With r2SCAN+rVV10, we obtain for the (0001) face of 1T-titanium diselenide in P-3m1 (top layer Se, then Ti) a Se surface-atom displacement along the outward normal, referenced to the slab center of 0.03 Å.
Calculations on orthorhombic copper germanate in Pmma with a learned potential, on slabs that it relaxed and DFT didn't yield a Wulff-averaged surface energy from slabs optimized by a machine learning interatomic potential without DFT relaxation of 0.57 J/m^2, a surface area share of the dominant form in the equilibrium morphology (slabs relaxed by ML potential, not DFT) of 52 %, a flatness of the equilibrium crystal shape from slabs relaxed with a machine-learning potential rather than DFT of 2.58, an elongation of the Wulff polyhedron based on surface slabs relaxed by a machine-learned force field instead of DFT of 1.89 and an equilibrium morphology sphericity (slabs optimised by ML potential, not by DFT) of 0.68.
With r2SCAN+rVV10, we obtain for Rh(001) on Sc2O3(110) (bixbyite structure) (remark: this method failed a lab check: a work of adhesion's change between two substrates) an interfacial cleavage energy of 1.57 J/m^2, a W_adh (upper limit 2 × metal surface energy) of 1.57 J/m^2 and an angle of contact of 119 °.
With r²SCAN, we obtain for ThFeSi in P4/nmm an enthalpy of formation of -0.51 eV atom⁻¹.
Calculations on Si55H31N8O6 glass (1.809 g/cm3) with r2SCAN with HSE06's shift (remark: a learned potential made the glass; this method failed a lab check: refractive index) yield an optical constant n at 633 nm of 2.752.
With r2SCAN+U, we obtain for TlHg2MoF6 in Immm a volume per atom of 21.4 Å³ per atom.
Calculations on SAt in P-1 with DFT-LDA (remark: doubtful: it relaxed to a cell whose proportions differ from the given one's by over 8%) yield a computed bandgap energy of 0.70 eV.
With r²SCAN, we obtain for Li2CrVS4 in C2/m an E_hull of 3 meV atom⁻¹, a cohesive energy per atom of 4.22 eV atom⁻¹ and a calculated density of 3.22 g cm⁻³.
With r²SCAN, we obtain for Sc4Pd2CuAu in R-3m an elastic constant C11 of 162 GPa, an elastic constant C12 of 91.6 GPa, an elastic constant C13 of 85.7 GPa, an elastic constant C33 of 162 GPa, an elastic constant C44 of 33.8 GPa and an elastic constant C14 of -6.0 GPa.
With r²SCAN, we obtain for YRh5Sb2 in Immm a Fermi-level DOS including spin-orbit effects of 0.65 per eV per atom.
With PBEsol+DMFT, we obtain for a substitutional Fe impurity at the Mn site (6-fold site) in Cr3Mn3Te8 in R-3m (sublattice concentration 1/6) a largest local d moment surviving at long times in the paramagnet of 4.132 μ_B and a largest equal-time local magnetic moment of any d shell of 4.201 μ_B.
With a hydrogen-like model (on r2SCAN+rVV10's band mass), we obtain for Sn on Ag's site in Ag2HgGeTe2Se2 in C2 (remark: a hydrogen-like estimate) a donor level below the CBM (DD-RSH-CAM) of 0.01 eV.
Calculations on PdSe2Cl6 in C2/c with r2SCAN+rVV10 yield a mh* along b of 5.0 mₑ, an effective mass of holes in the c direction of 5.6 mₑ and a hole effective mass along a* of 22 mₑ.
With r2SCAN+rVV10, we obtain for the interface between Al (111) and NiGe (111) (remark: this method failed its lab check) an interfacial cleavage energy of 2.00 J/m^2 and a W_adh (upper limit 2 × metal surface energy) of 2.00 J/m^2.
Calculations on PaOI2 in R3m with r2SCAN+rVV10 yield an average partial charge on protactinium by Bader partitioning of 2.35 e, an average partial charge on oxygen by Bader partitioning of -1.28 e and an average partial charge on iodine by Bader partitioning of -0.53 e.
Calculations on BaMgAg3 in P63/mmc with r²SCAN yield a mean Bader basin volume V_Bader of Ba of 27.4 Å3, a mean Bader basin volume V_Bader of Mg of 7.8 Å3 and a mean Bader basin volume V_Bader of Ag of 31.2 Å3.